Computed values

Within DFT-r2SCAN, MgAu2In2 (Pmmn) is found to have an unscreened Drude plasma energy of 6.87 eV, a minimum unscreened ħω_p over polarizations of 5.34 eV, an energy of the lowest-lying plasmon of 10.46 eV, a Q_LSP (−ε′/ε″) at 633 nm of 0.60, an absorptance averaged over the solar spectrum in the opaque limit of 28 % and a visible transmittance T_vis at a film thickness of 10 nm of 23 %. Within r2SCAN+U, SrFeF6 (R-3m) is found to have an unscreened Drude plasma energy of 1.70 eV, a minimum unscreened ħω_p over polarizations of 1.42 eV, an energy of the lowest-lying plasmon of 1.34 eV, an optical transparency window width ΔE above the plasmon of 0.47 eV, an absorptance averaged over the solar spectrum in the opaque limit of 80 % and a visible transmittance T_vis at a film thickness of 10 nm of 86 %. Within DFT-r2SCAN, Y2Ni3IrSi4 (P-4m2) is found to have an unscreened Drude plasma energy of 4.53 eV, a minimum unscreened ħω_p over polarizations of 3.79 eV, an energy of the lowest-lying plasmon of 18.22 eV, a Q_LSP (−ε′/ε″) at 633 nm of 0.04, an absorptance averaged over the solar spectrum in the opaque limit of 45 % and a visible transmittance T_vis at a film thickness of 10 nm of 30 %. Sr2Pt3Ge (R-3m) was studied in DFT-r2SCAN, where its unscreened Drude plasma energy equals 5.29 eV, its minimum unscreened ħω_p over polarizations equals 4.30 eV, its energy of the lowest-lying plasmon equals 12.67 eV, its Q_LSP (−ε′/ε″) at 633 nm equals 0.61, its absorptance averaged over the solar spectrum in the opaque limit equals 34 % and its visible transmittance T_vis at a film thickness of 10 nm equals 35 %. AlSnS2 (P3m1) was studied in r2SCAN+rVV10, where its unscreened Drude plasma energy equals 3.88 eV, its minimum unscreened ħω_p over polarizations equals 1.64 eV, its energy of the lowest-lying plasmon equals 18.11 eV, its threshold photon energy ħω_ib for interband absorption equals 0.73 eV and its absorptance averaged over the solar spectrum in the opaque limit equals 56 %. LaY2SnC (P4/mmm) was studied in DFT-r2SCAN, where its unscreened Drude plasma energy equals 3.08 eV, its minimum unscreened ħω_p over polarizations equals 2.93 eV, its energy of the lowest-lying plasmon equals 13.56 eV, its threshold photon energy ħω_ib for interband absorption equals 0.46 eV, its absorptance averaged over the solar spectrum in the opaque limit equals 55 % and its visible transmittance T_vis at a film thickness of 10 nm equals 32 %. Within DFT-r2SCAN, Mg2Pd3Cu2 (C2/m) is found to have an unscreened Drude plasma energy of 6.53 eV, a minimum unscreened ħω_p over polarizations of 6.22 eV, a Q_LSP (−ε′/ε″) at 633 nm of 0.57, an absorptance averaged over the solar spectrum in the opaque limit of 30 %, a visible transmittance T_vis at a film thickness of 10 nm of 34 % and a width of the photon-energy range with hyperbolic dispersion of 0.00 eV. Pd5GeBi (P4/mmm) was studied in DFT-r2SCAN, where its unscreened Drude plasma energy equals 4.19 eV, its minimum unscreened ħω_p over polarizations equals 4.09 eV, its energy of the lowest-lying plasmon equals 19.58 eV, its Q_LSP (−ε′/ε″) at 633 nm equals 0.33, its absorptance averaged over the solar spectrum in the opaque limit equals 38 % and its visible transmittance T_vis at a film thickness of 10 nm equals 24 %. Rh5SnP (P4/mmm) was studied in DFT-r2SCAN, where its unscreened Drude plasma energy equals 4.30 eV, its minimum unscreened ħω_p over polarizations equals 4.11 eV, its energy of the lowest-lying plasmon equals 21.07 eV, its absorptance averaged over the solar spectrum in the opaque limit equals 37 %, its visible transmittance T_vis at a film thickness of 10 nm equals 17 % and its width of the photon-energy range with hyperbolic dispersion equals 0.00 eV. Within DFT-r2SCAN, Hf6CuSb2 (P-62m) is found to have an unscreened Drude plasma energy of 3.08 eV, a minimum unscreened ħω_p over polarizations of 1.61 eV, an energy of the lowest-lying plasmon of 17.97 eV, an absorptance averaged over the solar spectrum in the opaque limit of 47 %, a visible transmittance T_vis at a film thickness of 10 nm of 24 % and a width of the photon-energy range with hyperbolic dispersion of 0.00 eV. Within r2SCAN+U+rVV10, Tl2MnBr4Cl (P4/mmm) is found to have an unscreened Drude plasma energy of 1.67 eV, a minimum unscreened ħω_p over polarizations of 1.56 eV, an energy of the lowest-lying plasmon of 0.88 eV, a threshold photon energy ħω_ib for interband absorption of 4.06 eV, an optical transparency window width ΔE above the plasmon of 3.18 eV and an absorptance averaged over the solar spectrum in the opaque limit of 85 %. Within DFT-r2SCAN, Ca2Au5Zn5 (Pmmm) is found to have an unscreened Drude plasma energy of 6.40 eV, a minimum unscreened ħω_p over polarizations of 5.47 eV, an energy of the lowest-lying plasmon of 8.03 eV, a Q_LSP (−ε′/ε″) at 633 nm of 1.5, an absorptance averaged over the solar spectrum in the opaque limit of 23 % and a visible transmittance T_vis at a film thickness of 10 nm of 40 %. MgPd15Cu4 (P4/mmm) was studied in DFT-r2SCAN, where its unscreened Drude plasma energy equals 5.45 eV, its minimum unscreened ħω_p over polarizations equals 5.13 eV, its Q_LSP (−ε′/ε″) at 633 nm equals 0.69, its absorptance averaged over the solar spectrum in the opaque limit equals 27 %, its visible transmittance T_vis at a film thickness of 10 nm equals 24 % and its width of the photon-energy range with hyperbolic dispersion equals 0.00 eV. Within DFT-r2SCAN, VPd2 (Immm) is found to have an unscreened Drude plasma energy of 3.72 eV, an energy of the lowest-lying plasmon of 9.65 eV, an absorptance averaged over the solar spectrum in the opaque limit of 37 %, a visible transmittance T_vis at a film thickness of 10 nm of 12 % and an average interband ε₂ between 800 and 2500 nm of 47. YMgB14 (Imma) was studied in DFT-r2SCAN, where its unscreened Drude plasma energy equals 2.64 eV, its minimum unscreened ħω_p over polarizations equals 1.83 eV, its absorptance averaged over the solar spectrum in the opaque limit equals 69 %, its visible transmittance T_vis at a film thickness of 10 nm equals 69 %, its width of the photon-energy range with hyperbolic dispersion equals 0.00 eV and its average interband ε₂ between 800 and 2500 nm equals 8.5. Ag2AuAl (P4/nmm) was studied in DFT-r2SCAN, where its unscreened Drude plasma energy equals 7.33 eV, its minimum unscreened ħω_p over polarizations equals 6.87 eV, its Q_LSP (−ε′/ε″) at 633 nm equals 0.88, its absorptance averaged over the solar spectrum in the opaque limit equals 23 %, its visible transmittance T_vis at a film thickness of 10 nm equals 23 % and its width of the photon-energy range with hyperbolic dispersion equals 0.00 eV. Within DFT-r2SCAN, LaAu2Sn3 (C2/m) is found to have an unscreened Drude plasma energy of 2.91 eV, a minimum unscreened ħω_p over polarizations of 2.40 eV, an energy of the lowest-lying plasmon of 12.59 eV, a Q_LSP (−ε′/ε″) at 633 nm of 0.28, an absorptance averaged over the solar spectrum in the opaque limit of 37 % and a visible transmittance T_vis at a film thickness of 10 nm of 20 %. Within DFT-r2SCAN, MgRu6Si5 (Immm) is found to have an unscreened Drude plasma energy of 5.58 eV, a minimum unscreened ħω_p over polarizations of 5.08 eV, an energy of the lowest-lying plasmon of 1.48 eV, an optical transparency window width ΔE above the plasmon of 0.00 eV, an absorptance averaged over the solar spectrum in the opaque limit of 49 % and a visible transmittance T_vis at a film thickness of 10 nm of 38 %. YPdSi3 (I4mm) was studied in DFT-r2SCAN, where its unscreened Drude plasma energy equals 5.29 eV, its minimum unscreened ħω_p over polarizations equals 3.50 eV, its energy of the lowest-lying plasmon equals 16.73 eV, its absorptance averaged over the solar spectrum in the opaque limit equals 39 %, its visible transmittance T_vis at a film thickness of 10 nm equals 18 % and its width of the photon-energy range with hyperbolic dispersion equals 0.00 eV. Within DFT-r2SCAN, Li2YTl (Fm-3m) is found to have an unscreened Drude plasma energy of 1.90 eV, an energy of the lowest-lying plasmon of 8.75 eV, an absorptance averaged over the solar spectrum in the opaque limit of 52 %, a visible transmittance T_vis at a film thickness of 10 nm of 26 % and an average interband ε₂ between 800 and 2500 nm of 19. SrSn2Bi (P4/mmm) was studied in r2SCAN+rVV10, where its unscreened Drude plasma energy equals 7.01 eV, its minimum unscreened ħω_p over polarizations equals 6.38 eV, its energy of the lowest-lying plasmon equals 12.50 eV, its Q_LSP (−ε′/ε″) at 633 nm equals 1.3, its absorptance averaged over the solar spectrum in the opaque limit equals 20 % and its visible transmittance T_vis at a film thickness of 10 nm equals 22 %. Within DFT-r2SCAN, YMg5Ag6 (P2/m) is found to have an unscreened Drude plasma energy of 5.10 eV, a minimum unscreened ħω_p over polarizations of 4.24 eV, an energy of the lowest-lying plasmon of 8.78 eV, a Q_LSP (−ε′/ε″) at 633 nm of 1.1, an absorptance averaged over the solar spectrum in the opaque limit of 22 % and a visible transmittance T_vis at a film thickness of 10 nm of 27 %. Within DFT-r2SCAN, Au7As (Fm-3m) is found to have an unscreened Drude plasma energy of 5.89 eV, a Q_LSP (−ε′/ε″) at 633 nm of 0.85, an absorptance averaged over the solar spectrum in the opaque limit of 29 %, a visible transmittance T_vis at a film thickness of 10 nm of 26 % and an average interband ε₂ between 800 and 2500 nm of 51. TiIrCuZn (F-43m) was studied in DFT-r2SCAN, where its unscreened Drude plasma energy equals 4.70 eV, its energy of the lowest-lying plasmon equals 14.82 eV, its absorptance averaged over the solar spectrum in the opaque limit equals 46 %, its visible transmittance T_vis at a film thickness of 10 nm equals 22 % and its average interband ε₂ between 800 and 2500 nm equals 24.